Computed values

## CsIn(HPO$_4$)$_2$ [No. 2]
DFT-r2SCAN results
static permittivity: 7.2